DFT results

We ran phonons alone in PBEsol, at 300 K on Y3SiSe2 (space group Immm) and found that its electron λ_mfp(300 K) is 11.6 nm.
We ran phonons alone in PBEsol, at 300 K on ScTi2N3 (space group I4/mmm) and found that its electron λ_mfp(300 K) is 4.3 nm.
We ran phonons alone in PBEsol, at 300 K on BaPdGe (space group P2_13) and found that its electron λ_mfp(300 K) is 9.8 nm.